Calculated properties

B1 MgSe / DFT-LDA / cell volume 156.4 Å³ / number of atoms in the cell 8 / volume per atom 19.55 Å³